First-principles data

Crystal  Space group  Theory  Cell volume (hexagonal axes) [Å³]  Number of atoms in the cell
CdGaInO4  #160  PBEsol  268.7  21